First-principles data

| crystal | symmetry | theory | result |
|---|---|---|---|
| yttrium aluminum nitride (YAl3N4) | Cm | r²SCAN | cell volume V 195.2 Å³; number of formula units Z 2 |
| MnVAsP | P3m1 | GGA-PBEsol | cell volume V (4 atoms) 54.11 Å³; volume per atom 13.53 Å³ |